Simulation summary

[DFT-PBEsol] Au2V3S6Te (P-62m): volume of the unit cell (Z = 1) = 200.4 Å³, volume per atom = 16.70 Å³
[DFT-r2SCAN] gold (I4/mmm) (remark: doubtful: it relaxed to a cell whose proportions differ from the given one's by over 8%): volume of the unit cell (2 atoms) = 35.40 Å³
[r²SCAN+rVV10] cubic dinitrogen tetroxide (Im-3): volume of the unit cell = 437.8 Å³, number of formula units Z = 6
[DFT-PBEsol] YCoSn (Pnma): volume of the unit cell (12 atoms) = 233.9 Å³, volume per atom = 19.49 Å³
[PET-OMat-S (machine-learned potential)] β-gallium oxide (C2/m): volume of the unit cell (20 atoms) = 220.0 Å³, volume per atom = 11.00 Å³
[PET-OMat-S (machine-learned potential)] MgZn5S3Se3 (P3m1): volume of the unit cell (Z = 1) = 268.5 Å³
[PET-OMAD-S+D3(BJ) (machine-learned potential)] W2MoS3Se3 (Cm): volume of the unit cell (Z = 2) = 316.1 Å³, volume per atom = 17.56 Å³
[r²SCAN+rVV10] Sn2GeS3 (Pnma): volume of the unit cell (Z = 4) = 563.5 Å³
[DFT-r2SCAN] Zr4N (Cmce): volume of the unit cell (Z = 4) = 390.6 Å³
[DFT-r2SCAN] Tl2ZnSiTe4 (I-42m): volume of the unit cell = 501.6 Å³, number of formula units Z = 2
[DFT-r2SCAN] Mn5B2P (I4/mcm): volume of the unit cell = 317.8 Å³, number of formula units Z = 4
[DFT-PBEsol] Bi2SbS4 (Imma): volume of the unit cell (28 atoms) = 723.3 Å³
[PET-MAD-S 1.6 (machine-learned potential)] TiV (R-3m): volume of the unit cell (hexagonal axes) = 92.79 Å³, number of atoms in the cell = 6, volume per atom = 15.47 Å³
[DFT-r2SCAN] Hg3SnSe2Te2 (Pmmm): volume of the unit cell (8 atoms) = 214.5 Å³
[SevenNet-0 (machine-learned potential)] YMnCuSb2 (I-4m2) (remark: not the ground state): volume of the unit cell = 213.5 Å³, number of formula units Z = 2, volume per atom = 21.35 Å³
[DFT-PBEsol] PtIr2 (P-3m1): volume of the unit cell = 43.14 Å³, number of atoms in the cell = 3, volume per atom = 14.38 Å³